According to HSE06+D3(BJ), C4H10N2O4 [P21/c] has a cell volume of 338.2 Å³, a number of formula units Z of 2 and a volume per atom of 8.455 Å³.

At the MACE-MPA-0 (machine-learned potential) level, cobalt ruthenium nickel silicide (CoRu2NiSi4) [Pm] shows a unit cell volume of 103.1 Å³, a number of formula units Z of 1 and a volume per atom of 12.89 Å³.

According to r²SCAN, Hf2N2O [P2/c] has a volume of the conventional unit cell of 247.5 Å³ and a number of formula units Z of 4.

At the r²SCAN level, RuNdSiF [P4/nmm] shows a cell volume of 136.8 Å³ and a number of atoms in the cell of 8.

According to r²SCAN, β-Ge3N4 [P63/m] has a volume of the conventional unit cell (Z = 2) of 172.6 Å³.

According to r²SCAN, potassium barium antimonide (KBaSb) [P-62m] has a unit cell volume of 368.9 Å³ and a number of atoms in the cell of 9.

At the GGA-PBEsol level, the Mn-Fe compound Mn3Fe4 [R-3m] shows a volume of the unit cell (hexagonal axes, Z = 3) of 225.1 Å³ and a volume per atom of 10.72 Å³.

At the r²SCAN level, barium nickel uranium oxide (Ba2NiUO6) [Fm-3m] shows a conventional cell volume (Z = 4) of 578.4 Å³.